{"compound": "Ag3KRb2Sb2", "space_group": "R-3m", "system": "-2% biaxial strain in the (10-10) plane", "method": "r²SCAN", "unit cell dimension a [Å]": 6.452, "c-axis lattice parameter [Å]": 22.46, "crystal density [g/cm³]": 4.901, "mean nearest-neighbor separation [Å]": 3.086, "shortest center-to-vertex distance in the Rb coordination polyhedron [Å]": 3.580, "longest Rb–X distance (X = first-shell neighbor) [Å]": 4.133}
{"compound": "Ge3Zr", "space_group": "Cmcm", "system": "(001) face, 11.5 Å film", "method": "HISS", "calculated E_g [eV]": 0.0}
{"compound": "C3F3N3", "space_group": "C2/c", "method": "r2SCAN+D4", "calculated E_g (direct) [eV]": 5.34}
{"compound": "As2Bi2GaNi7", "space_group": "I4/mmm", "method": "r²SCAN", "enthalpy of formation [eV atom⁻¹]": -0.2}
{"compound": "MnZn2Al", "space_group": "P4/mmm", "method": "r²SCAN", "real dielectric function ε_1(633 nm)": -3.6, "ε_2 at 633 nm": 19}
{"compound": "manganese(II) titanate-II", "method": "HSE06", "calculated E_g (direct) [eV]": 3.18}
{"compound": "Cr2InO8Rb", "space_group": "C2/m", "method": "r2SCAN shifted to the HSE06 gap", "static refractive index n(0)": 1.92, "optical dielectric constant": 3.68, "index of refraction at 589 nm": 1.99, "long-wavelength birefringence": 0.055, "Δn(589 nm)": 0.057, "V-number": 17}
{"compound": "BaGeO3 (001) contacted by TiSi2 (001) (Fddd), lattice match 2", "method": "r2SCAN+rVV10 with HSE06 band edges", "remark": "this method failed a lab check: a barrier's change between two metals on one substrate", "n-type SBH [eV]": 0.215, "p-type SBH [eV]": 5.29}